First-principles data

Within G0W0@r2SCAN, spinel ZnFe2O4 (space group Fd-3m, no. 227) (start: r²SCAN) is found to have a band gap by G0W0 from r2SCAN of 2.64 eV, a least direct gap within one spin by G0W0 from r2SCAN of 2.65 eV, a splitting of the conduction edge between the spins by G0W0 from r2SCAN of 0.00 eV and a splitting of the valence edge between the spins by G0W0 from r2SCAN of 0.00 eV. Experiment gives ZnFe2O4 (Fd-3m) an optical gap of 1.9 eV (spinel, indirect).
Within G0W0@r2SCAN, PdTiO3 (space group R-3, no. 148) (start: r²SCAN) is found to have a band gap by G0W0 from r2SCAN of 1.95 eV, a least direct gap within one spin by G0W0 from r2SCAN of 1.95 eV, a splitting of the conduction edge between the spins by G0W0 from r2SCAN of 0.00 eV and a splitting of the valence edge between the spins by G0W0 from r2SCAN of 0.00 eV.